## MoVC (space group No. 65)
PET-MAD-S 1.6 (machine-learned potential) results
softest optical mode frequency at q = 0 (negative if unstable): -114.3 cm⁻¹

## K3ScNb2O8 (space group No. 164)
r²SCAN results
softest optical mode frequency at q = 0 (negative if unstable): 19.98 cm⁻¹
ε_∞ (isotropic average): 3.250
n_∞ (orientational average): 1.803
linear birefringence (e-ray index minus o-ray index): 0.025